Calculated properties

r2SCAN+rVV10 gives amorphous Zn₆.₈Te₂₈.₈O₆₄.₄ (remark: a learned potential made the glass; this method failed its lab check; its conductivities tend to be low) a kAF (T = 100 K) of 0.305 W m-1 K-1, a kAF (T = 150 K) of 0.385 W m-1 K-1, a kAF (T = 200 K) of 0.441 W m-1 K-1, a kAF (T = 250 K) of 0.481 W m-1 K-1, a kAF (T = 400 K) of 0.547 W m-1 K-1 and a kAF (T = 500 K) of 0.568 W m-1 K-1.
r2SCAN+rVV10 gives amorphous AsSe (remark: a learned potential made the glass; this method failed its lab check; its conductivities tend to be low) a kAF (T = 600 K) of 0.151 W m-1 K-1.
r2SCAN+rVV10 gives amorphous Ga₁₄.₇Sn₁₂In₁₀.₉O₆₂.₄ (remark: a learned potential made the glass; this method failed its lab check; its conductivities tend to be low) a kAF (T = 600 K) of 0.922 W m-1 K-1.
r2SCAN+rVV10 predicts that amorphous Sn₁₁Ga₁₀.₆In₁₀.₆Zn₇.₁O₆₀.₈ (remark: a learned potential made the glass; this method failed its lab check; its conductivities tend to be low) has a kAF (T = 600 K) of 0.890 W m-1 K-1.
r2SCAN+rVV10 gives glassy Ta2O5-TiO2 (46 mol% Ta2O5, balance TiO2) (remark: a learned potential made the glass; this method failed its lab check; its conductivities tend to be low) a kAF (T = 600 K) of 0.892 W m-1 K-1.
r2SCAN+rVV10 gives amorphous Nb₁₈Ti₈.₄Ga₄.₇O₆₈.₉ (remark: a learned potential made the glass; this method failed its lab check; its conductivities tend to be low) a kAF (T = 100 K) of 0.416 W m-1 K-1, a kAF (T = 150 K) of 0.578 W m-1 K-1, a kAF (T = 200 K) of 0.695 W m-1 K-1, a kAF (T = 250 K) of 0.779 W m-1 K-1, a kAF (T = 400 K) of 0.923 W m-1 K-1 and a kAF (T = 500 K) of 0.971 W m-1 K-1.
r2SCAN+rVV10 predicts that amorphous Al₂₂.₈Si₁₅.₂O₅₇.₁N₅ (remark: a learned potential made the glass; this method failed its lab check; its conductivities tend to be low) has a kAF (T = 600 K) of 1.46 W m-1 K-1.
r2SCAN+rVV10 gives amorphous Hf₁₈.₅Ba₁₅.₄Ti₄.₆O₆₁.₅ (remark: a learned potential made the glass; this method failed its lab check; its conductivities tend to be low) a kAF (T = 100 K) of 0.320 W m-1 K-1, a kAF (T = 150 K) of 0.413 W m-1 K-1, a kAF (T = 200 K) of 0.482 W m-1 K-1, a kAF (T = 250 K) of 0.531 W m-1 K-1, a kAF (T = 400 K) of 0.609 W m-1 K-1 and a kAF (T = 500 K) of 0.633 W m-1 K-1.